According to rVV10, V4Se4Br3Cl [Cm] (remark: doubtful: the cell and its end members may not have kept one structure) has an E_mix (ref. VSeBr and VSeCl, both P21/m) of -6.369 meV per atom.